{"formula": "InAl2Sb3", "sg": "P3m1", "xc": "DFT (PBEsol)", "conventional cell volume (6 atoms) [Å³]": 186.1}